Simulation summary

[r2SCAN] TaW in Fd-3m, no. 227, dilute Mn impurity (remark: it replaces Ta): solution energy at the solubility limit = 0.72 eV, volume change = -6.6 Å³ per solute atom
[r2SCAN+rVV10] sulphotsumoite (Bi3STe2), dilute Al impurity (remark: it replaces Bi): solution energy at the solubility limit = 1.12 eV, volume change = 1.3 Å³ per solute atom
[r2SCAN] Ge3Y5 in P63/mcm, no. 193, dilute As impurity (remark: it replaces Ge): solution energy at the solubility limit = 0.22 eV, volume change = -2.6 Å³ per solute atom
[r2SCAN+rVV10] CaAuBi in F-43m, dilute Cu solute (remark: it replaces Au): solution energy at the solubility limit = 0.27 eV, volume change = -7.9 Å³ per solute atom